First-principles data

HfSi53 (space group F-43m) by hybrid DFT (HSE06) -> D_calc 2.51 g/cm3, energy relative to competing phases 82 meV atom⁻¹
type-II clathrate Si by DFT (r2SCAN) -> Fröhlich polaron coupling constant for holes 0.001, hole-polaron binding energy Eb 0.037 meV, m_pol (holes) 0.45 m₀, average longitudinal optical (LO) phonon energy 35 meV